Calculated properties

HSE06+D3 gives the lead lanthanum selenide PbLa<sub>2</sub>Se<sub>4</sub> [I-42d] a unit cell volume (Z = 4) of 718.5 Å³. hybrid DFT (HSE06) predicts that the magnesium cadmium arsenide MgCd<sub>2</sub>As<sub>2</sub> [P-3m1] has a volume of the unit cell (5 atoms) of 111.9 Å³ and a volume per atom of 22.38 Å³. DFT (LDA) predicts that the copper indium gallium oxide Cu<sub>2</sub>InGaO<sub>4</sub> [C2/m] has a conventional cell volume (16 atoms) of 193.3 Å³. MS0 predicts that the magnesium titanium nitride MgTi<sub>3</sub>N [Pm-3m] has a volume of the unit cell (5 atoms) of 73.22 Å³. DFT (r2SCAN) gives Hf<sub>2</sub>ZrGeO<sub>8</sub> [I-42m] a unit cell volume (Z = 2) of 261.0 Å³ and a volume per atom of 10.88 Å³. SevenNet-l3i5 (machine-learned potential) predicts that the potassium lanthanum niobium oxide KLaNb<sub>2</sub>O<sub>6</sub> [P4/mmm] has a conventional cell volume of 136.3 Å³ and a number of formula units Z of 1. DFT (r2SCAN) gives the sodium vanadium oxide Na<sub>2</sub>VO<sub>3</sub> [Pnma] a unit-cell volume of 290.6 Å³, a number of formula units Z of 4 and a volume per atom of 12.11 Å³. SevenNet-0 (machine-learned potential) predicts that the Fe-Pt-Co-Ni compound FePtCoNi [Pmmm] has a cell volume V of 49.55 Å³, a number of atoms in the cell of 4 and a volume per atom of 12.39 Å³.